formula & symmetry & case & theory & remark & highest zone-center phonon frequency [cm⁻¹] & experimental value \\
\hline
IrO2F & Cc & - & r²SCAN & without LO-TO splitting & 762 & - \\
LiIO₃ & P4₂/n, No. 86 & - & r²SCAN & without LO-TO splitting & 843 & LiIO3 (P63): highest zone-centre phonon = 848 cm⁻¹ (single crystal, E1 polar mode, Raman) \\
Co₇Al₂Ru₃ & P3m1, No. 156 & - & PET-OMat-S (machine-learned potential) & without LO-TO splitting & 349 & - \\
W₂VTa₃C₃ & P3m1, No. 156 & - & PET-OMat-S (machine-learned potential) & without LO-TO splitting & 657 & - \\
VMnSb₂O₈ & Cmmm, No. 65 & - & r2SCAN+U & without LO-TO splitting & 751 & - \\
PtRhTa & Imm2, No. 44 & - & GGA-PBEsol & without LO-TO splitting & 193 & - \\
SnHgAg₂S₄ & I-42m, No. 121 & -1% uniaxial strain parallel to [001] & MACE-MPA-0 (machine-learned potential) & without LO-TO splitting & 298 & - \\
MoAlInO₆ & P4₂nm, No. 102 & - & r²SCAN & without LO-TO splitting & 847 & - \\
IrV₅ & Cmmm, No. 65 & - & GGA-PBEsol & without LO-TO splitting & 335 & - \\
NiSbF & Pmmn, No. 59 & - & r²SCAN & has imaginary modes; without LO-TO splitting & 375 & - \\
ZnSn₂PbTe₄ & C2/m, No. 12 & - & r²SCAN & without LO-TO splitting & 122 & - \\
V₄Ca₆BaO₁₇ & R-3m, No. 166 & - & r²SCAN & without LO-TO splitting & 919 & - \\
Cu₂CaSe₂ & P-3m1, No. 164 & - & r²SCAN & without LO-TO splitting & 217 & - \\
Cu₄Si & I4/m, No. 87 & +1.5% uniaxial strain parallel to [001] & r²SCAN & without LO-TO splitting & 282 & - \\
ordered Hf₀.₅Zr₀.₅Cu & P4mm, No. 99 & - & GGA-PBEsol & without LO-TO splitting & 206 & - \\
RbNb2PS10 & Pc & - & r²SCAN & without LO-TO splitting & 630 & - \\